Simulation summary

PbZnSeTe (No. 160) by PBEsol → electron effective mass 0.46 m_0
Sc4NiPd2 (R-3m) by r2SCAN → absolute value of eQV_zz/h at the palladium nucleus 16.5 MHz, highest ν_NQR(Pd) 4.96 MHz